Computed values

HSE06 run on Li2AlGaTe4 in I-4 (remark: doubtful: it includes the strain energy of another functional's geometry) finished: excess enthalpy over a mechanical mixture of I-42d LiGaTe₂ and I-42d LiAlTe₂ = 0.493 meV/atom